## KAuS₂O₈ [P1̄]
MACE-MPA-0 (machine-learned potential) results
conventional cell volume (Z = 1): 193.1 Å³

## Ba3Fe2PtO9 [C2/m]
DFT-r2SCAN results
cell volume V: 760.8 Å³
number of atoms in the cell: 60
volume per atom: 12.68 Å³

## ordered CdSe₀.₅Te₀.₅ [Pmc2₁]
bond-order (force field) results
conventional cell volume: 245.2 Å³
number of atoms in the cell: 8

## GaAlBN₃ [Cm]
DFT (LDA) results
cell volume: 219.3 Å³
number of formula units Z: 4

## zinc hexafluorotitanate [R3̄]
DFT (LDA) results
unit-cell volume (hexagonal axes, 24 atoms): 286.5 Å³

## TiVN [P4/nmm]
DFT-r2SCAN results
volume of the unit cell: 65.88 Å³
number of atoms in the cell: 6
volume per atom: 10.98 Å³

## forsterite (Mg2SiO4) [Pnma]
DFT-PBEsol results
unit cell volume (Z = 4): 290.9 Å³

## In₃AlP₃As [Aem2]
BLYP+D3(BJ) results
volume of the unit cell (32 atoms): 807.5 Å³

## gamma-Co₂Zn₁₁
DFT-r2SCAN results
conventional cell volume: 690.0 Å³
number of formula units Z: 4
volume per atom: 13.27 Å³

## ThMn₂Be₂ [I4/mmm]
DFT-r2SCAN results
conventional cell volume: 163.6 Å³
number of formula units Z: 2

## LaYCo [Immm]
r2SCAN+rVV10 results
cell volume V: 305.9 Å³
number of atoms in the cell: 12
volume per atom: 25.49 Å³

## cesium hexachlorohafnate [Fm3̄m]
DFT (LDA) results
unit cell volume (36 atoms): 995.3 Å³